Computed values

Formula; Space group; System; Functional; Result
Y3Pd2Au; Cmmm; -; DFT (r2SCAN); "unscreened plasma frequency 5.64 eV; Fermi velocity vF (rms) 6.59 ×10⁵ m/s; ρ0 × λ 10.7 ×10⁻¹⁶ Ω m²; minimum unscreened plasma frequency 5.39 eV; largest principal plasma frequency 5.95 eV; figure of merit ρλ along the optimal transport axis 9.74 ×10⁻¹⁶ Ω m²"
ordered In0.375Ga0.125Al0.5Sb; Pm; neutral Sb vacancy defect (VSb) (site 1 of 8), supercell size: 32 atoms; hybrid DFT (HSE06); calculated energy separation between the highest filled and lowest empty states 0.000 eV